Simulation summary

GeNb3(PO4)6 in R3, rhombohedral by r2SCAN → electron mass (in the ab plane) 3.8 m_e, electron mass (along c) 2.6 m_e
Ca3Ag3Au2 in P-62m, hexagonal by r2SCAN → states at Fermi level with spin-orbit coupling 0.32 per eV per atom